rSCAN gives KBaSeBr (P4/mmm) (with the lattice vectors of KBaSeCl) a calculated smallest direct gap of 2.587 eV.
r2SCAN meta-GGA gives NbFeIrPt (I-4m2) an electrons per atom (filled shells, Pt 5d) of 8.8 and a band centre from the Fermi level (filled shells, Pt 5d) of -4.22 eV.
DD-RSH-CAM predicts that Mg-site Zn (Zn_Mg) in MgCN2 (R-3m) has a transition level above valence band (0/-2) of 5.88 eV and a transition level below conduction band (0/-2) of 0.85 eV.
r²SCAN shifted to the HSE06 gap predicts that Li3Mg2AuO6 (C2/m) has a refractive index at long wavelengths of 2.15, an electronic permittivity of 4.62, a refractive index at 589 nm of 2.25, a birefringence at long wavelengths of 0.101, a birefringence at 589 nm of 0.123 and a Abbe number of 15.
r2SCAN meta-GGA predicts that NiRuAs (P21/m) has a states at the Fermi level per eV per atom of its element (Ni 3d) of 0.41, a states at the Fermi level per eV per atom of its element (Ru 4d) of 1.00, a states at the Fermi level per eV per atom of its element (As 4s) of 0.028 and a states at the Fermi level per eV per atom of its element (As 4p) of 0.11.
DD-RSH-CAM with spin-orbit coupling predicts that ZnAlPS (R3m) has a calculated excess of the least direct gap over the band gap by DD-RSH-CAM of 0.23 eV.
r2SCAN meta-GGA gives Sr2Cu12Zn5 (R-3m) a width of hyperbolic range of 0.00 eV and a mean interband ε2 from 800 to 2500 nm of 53.
r2SCAN meta-GGA gives MgRh2As (P4/mmm) a colour CIELAB (L*) of 79, a colour CIELAB (a*) of 0.00, a colour CIELAB (b*) of -5 and a colour CIELAB (C*) of 5.
HSE06 hybrid DFT gives AuF5 (C2/c) a calculated band gap of 0.0 eV.
HSE06, as a correction to r²SCAN+rVV10 gives a (110)-oriented K2MgSiTe2Se2 surface (P-42_1m) (remark: about 2.2 eV more on a face of like energy) a surface ionisation energy by HSE06 of 3.69 eV and a surface electron affinity by HSE06 at the most stable face of 1.15 eV.
r2SCAN meta-GGA gives CrNiPt2 (I4/mmm) a resistivity times mean free path along worst axis of 10.9 ×10⁻¹⁶ Ω m².
HSE06 hybrid DFT gives LaHgTc2O8 (P-3m1) a sizes of the largest moments within atomic spheres (Tc) of 0.21 μB.